Cd0.5Zn0.5S/Ge heterojunction, coherently strained to (110)-oriented In0.625Ga0.375P
functional: HSE06 + spin-orbit coupling
valence band step from Ge to Cd0.5Zn0.5S: -2.026 eV
calculated bandgap of Cd0.5Zn0.5S: 2.422 eV
calculated bandgap of Ge: 0.499 eV

β-In0.5Al0.5GaO3/β-Al1.25In0.5Ga0.25O3 heterojunction, coherently strained to (−201)-oriented β-Al0.25In0.25Ga1.5O3
functional: a dielectric-dependent hybrid + spin-orbit coupling
remark: this method failed a lab check: barrier for holes
valence band step from β-Al1.25In0.5Ga0.25O3 to β-In0.5Al0.5GaO3: 0.309 eV

ZnTe0.6875Se0.3125/Ga0.0625In0.9375P heterojunction, coherently strained to (110)-oriented InP
functional: HSE06 + spin-orbit coupling
valence band step from Ga0.0625In0.9375P to ZnTe0.6875Se0.3125: 0.248 eV
calculated bandgap of ZnTe0.6875Se0.3125: 1.868 eV
calculated bandgap of Ga0.0625In0.9375P: 1.351 eV

ZnO/Zn0.8125Cd0.1875O heterojunction, coherently strained to (10−10)-oriented ZnO
functional: HSE06 + spin-orbit coupling
remark: this method failed a lab check: barrier for holes
valence band step from Zn0.8125Cd0.1875O to ZnO: -0.0906 eV

GaN/Ga0.75Al0.25N heterojunction, coherently strained to (0001)-oriented ZnO
functional: HSE06 + spin-orbit coupling
remark: this method failed a lab check: barrier for holes
valence band step from Ga0.75Al0.25N to GaN: 0.140 eV

NaTaO3/Ag0.5Na0.5NbO3 heterojunction, coherently strained to (001)-oriented SrTiO3
functional: a dielectric-dependent hybrid + spin-orbit coupling
valence band step from Ag0.5Na0.5NbO3 to NaTaO3: -1.028 eV
calculated bandgap of NaTaO3: 4.452 eV
calculated bandgap of Ag0.5Na0.5NbO3: 2.487 eV

Ga0.875Al0.125N/Ga0.4375Al0.5625N heterojunction, coherently strained to (0001)-oriented Ga0.875Al0.125N
functional: HSE06 + spin-orbit coupling
remark: this method failed a lab check: barrier for holes
valence band step from Ga0.4375Al0.5625N to Ga0.875Al0.125N: 0.277 eV

ZnO/Zn0.8125Cd0.1875O heterojunction, coherently strained to (10−10)-oriented Cd0.25Zn0.75O
functional: HSE06 + spin-orbit coupling
remark: this method failed a lab check: barrier for holes
valence band step from Zn0.8125Cd0.1875O to ZnO: -0.0527 eV

Ba0.5Pb0.5Sn0.5Ti0.5O3/LaScO3 heterojunction, coherently strained to (001)-oriented Ba0.5Pb0.5Sn0.5Ti0.5O3
functional: a dielectric-dependent hybrid + spin-orbit coupling
valence band step from LaScO3 to Ba0.5Pb0.5Sn0.5Ti0.5O3: 0.261 eV
calculated bandgap of Ba0.5Pb0.5Sn0.5Ti0.5O3: 4.089 eV
calculated bandgap of LaScO3: 6.184 eV

LaGaO3/SrTi0.5Hf0.5O3 heterojunction, coherently strained to (001)-oriented LaGaO3
functional: a dielectric-dependent hybrid + spin-orbit coupling
valence band step from SrTi0.5Hf0.5O3 to LaGaO3: 0.116 eV
calculated bandgap of LaGaO3: 5.822 eV
calculated bandgap of SrTi0.5Hf0.5O3: 4.817 eV

β-Ga2O3/β-Al1.25In0.5Ga0.25O3 heterojunction, coherently strained to (010)-oriented β-Al1.25In0.5Ga0.25O3
functional: a dielectric-dependent hybrid + spin-orbit coupling
remark: this method failed a lab check: barrier for holes
valence band step from β-Al1.25In0.5Ga0.25O3 to β-Ga2O3: 0.146 eV

β-Ga1.75Al0.25O3/β-AlGa0.5In0.5O3 heterojunction, coherently strained to (001)-oriented β-Ga1.75Al0.25O3
functional: a dielectric-dependent hybrid + spin-orbit coupling
remark: this method failed a lab check: barrier for holes
valence band step from β-AlGa0.5In0.5O3 to β-Ga1.75Al0.25O3: -0.0951 eV